Calculated properties

According to r²SCAN, ScCu$_4$Sn (space group F-43m) has a volume of the unit cell of 349.0 Å³ and a number of atoms in the cell of 24.

According to GGA-PBEsol, NaC (space group Immm) has a volume of the unit cell (Z = 4) of 139.3 Å³.

According to r²SCAN, Sr$_5$Ga$_6$O$_{14}$ (space group P2$_1$/c) has a volume of the unit cell (50 atoms) of 727.0 Å³ and a volume per atom of 14.54 Å³.

According to LDA, Pt2Pd2SiGe3 (space group Pm) has a volume of the unit cell of 124.3 Å³ and a number of atoms in the cell of 8.